First-principles data

According to r2SCAN+U, scaled to measurement, Ca2MgO3 (P-3m1) has a Mn²⁺ emission energy (r2SCAN+U) of 1.80 eV. According to r2SCAN+U, scaled to measurement, Sr3(BO3)2 (R-3c) has a Mn²⁺ emission energy (r2SCAN+U) of 2.29 eV. According to r2SCAN+U, scaled to measurement, CaSiTeO6 (P6_322) has a Mn²⁺ emission energy (r2SCAN+U) of 2.71 eV.